Calculated properties

Within r2SCAN+rVV10, Na2ReBr6 in P21/c is found to have an atomic volume of 27.2 Å³ per atom.
IrCuS4 in Cmmm was studied in r2SCAN+rVV10, where its atomic volume equals 17.6 Å³ per atom.
LaRh2As in Pnma was studied in r2SCAN+rVV10, where its atomic volume equals 18.5 Å³ per atom.
Within r2SCAN meta-GGA, RuRh2Co2Al5 in P2/m is found to have an atomic volume of 12.5 Å³ per atom.